[DFT (PBEsol)] KGeH3 (P21/m): unit cell volume (10 atoms) = 159.6 Å³
[r2SCAN+U] ZnMn2FeO4 (Cmmm): conventional cell volume = 168.6 Å³, number of formula units Z = 2
[DFT (PBEsol)] V4Fe5Al (P4/mmm): unit-cell volume = 113.9 Å³, number of formula units Z = 1
[HISS] CuSbSe (Pnma): cell volume = 299.3 Å³, number of atoms in the cell = 12